Q: What does r2SCAN-L give for MgSiO3 (P63/mmc) (element: Si)?
A: The mean shielding of ²⁹Si is 420 ppm and the spread of ²⁹Si's shielding between its sites is 0 ppm.